DFT results

Calculations on TiSe (Pnma) with r2SCAN (remark: metallic, and in good metals electrons carry most of the heat) yield a Pugh's ratio B/G of 1.58, a longitudinal speed of sound of 5.76 km/s, a transverse sound velocity of 3.38 km/s, an average sound velocity of 3.74 km/s, a Debye temp. of 429 K and a minimum phonon thermal conductivity of 1.0 W/mK.

With r2SCAN, we obtain for SrLa₃Al₈ (R3m, No. 160) a mean Bader charge on strontium atoms of 1.18 e, a mean Bader charge on lanthanum atoms of 1.10 e and a mean Bader charge on aluminum atoms of -0.56 e.

With r2SCAN+rVV10, we obtain for AgSn₂As₃ (Cc, No. 9) an average Bader volume of Ag of 23.8 Å^3, an average Bader volume of Sn of 25.6 Å^3 and an average Bader volume of As of 29.7 Å^3.

Calculations on ordered Cs₁.₅Rb₀.₅TlBr₃ (C2/m, No. 12) with r2SCAN+rVV10 yield an average Bader volume of Cs of 40.2 Å^3, an average Bader volume of Rb of 29.4 Å^3, an average Bader volume of Tl of 34.6 Å^3 and an average Bader volume of Br of 45.3 Å^3.

Calculations on AuTeI (P2₁/c, No. 14) with HSE06, corrected for spin-orbit coupling yield an E_f of -0.16 eV/atom.

Calculations on ordered HfSb₀.₂₅As₀.₂₅P₀.₅ (P6̄m2, No. 187) with r2SCAN yield a bulk modulus B of 137 GPa.

Calculations on v(O) in rhombohedral tricalcium silicate (R3m, No. 160) (3a (0, 0, 0.94)) with HSE06 (remark: further charges may be stable; The perfect crystal gains by a distortion that a defect or a carrier set off in another calculation, so it is probably unstable at 0 K, and these numbers are for the undistorted form) yield a double donor level (+/2+) above E_v of 3.27 eV, a double donor level (+/2+) below E_c of 1.55 eV, a donor level (0/+) above E_v of 4.35 eV and a donor level (0/+) below E_c of 0.47 eV.

With r2SCAN + spin-orbit coupling, we obtain for electrons in GaAl2Sb3 (Cc) (remark: The undoped crystal's own electrons and holes change the coefficient by 10 μV/K or more up to 10¹⁸ per cm³ at 900 K, and the second set's often at heavier doping and lower temperature too. Those values hang on the gap, and on giving electrons and holes the same relaxation time. r2SCAN usually makes a gap too narrow. HSE06 gives these bands a gap of 1.35 eV) a (PF/τ)_max (300 K) of 28 ×10¹⁰ W/(m K² s), a (PF/τ)_max (600 K) of 66 ×10¹⁰ W/(m K² s) and a (PF/τ)_max (900 K) of 110 ×10¹⁰ W/(m K² s).